Task: estimate the r2SCAN + spin-orbit coupling result for rhombohedral Co2CuLa [R3m, No. 160].
Answer: orbital moment per Cu atom (M ∥ c) 0.002 μB and Cu orbital moment for magnetization along the a axis 0.003 μB

Q: What does r2SCAN + spin-orbit coupling give for Zr2CoNi6 [C2/m]?
A: The m_orb(Co) for M ∥ b is 0.072 μB.

Q: What does r2SCAN + spin-orbit coupling give for tetragonal NiPt9Sn2 [P4/mmm, No. 123]?
A: The Ni orbital moment for magnetization along the a axis is 0.049 μB.

Q: What does r2SCAN + spin-orbit coupling give for tetragonal FeIrNb14 [P4/mmm, No. 123]?
A: The orbital moment per Ir atom (M ∥ c) is 0.004 μB.

Q: What does r2SCAN + spin-orbit coupling give for orthorhombic CoFeIrNb [Pmmm, No. 47]?
A: The m_orb(Fe) for M ∥ b is 0.056 μB.

Task: estimate the r2SCAN + spin-orbit coupling result for rhombohedral Br8Na3Tl3V [R-3m, No. 166].
Answer: orbital moment per V atom (M ∥ c) -0.010 μB and V orbital moment for magnetization along the a axis -0.014 μB

Q: What does r2SCAN + spin-orbit coupling give for tetragonal Au4MnY [P4/mmm, No. 123]?
A: The orbital moment per Y atom (M ∥ c) is 0.000 μB.

Task: estimate the r2SCAN + spin-orbit coupling result for orthorhombic Al4O7V [Cmcm, No. 63].
Answer: orbital moment per V atom (M ∥ c) -0.032 μB and V orbital moment for magnetization along the a axis -0.032 μB

Task: estimate the r2SCAN + spin-orbit coupling result for tetragonal IrNi4Pd3 [I4/mmm, No. 139].
Answer: orbital moment per Ni atom (M ∥ c) 0.077 μB and Ni orbital moment for magnetization along the a axis 0.065 μB

Q: What does r2SCAN + spin-orbit coupling give for tetragonal CoFeGe2Zr [I-4m2, No. 119]?
A: The orbital moment per Co atom (M ∥ c) is 0.060 μB and the Co orbital moment for magnetization along the a axis is 0.081 μB.

Task: estimate the r2SCAN + spin-orbit coupling result for Cu3Ni3Se8 [R-3m].
Answer: orbital moment per Ni atom (M ∥ c) 0.030 μB and Ni orbital moment for magnetization along the a axis 0.031 μB

Task: estimate the r2SCAN + spin-orbit coupling result for orthorhombic Fe3Ta4V [Pmmm, No. 47].
Answer: vanadium orbital moment m_orb for the [0 1 0.41] spin direction -0.046 μB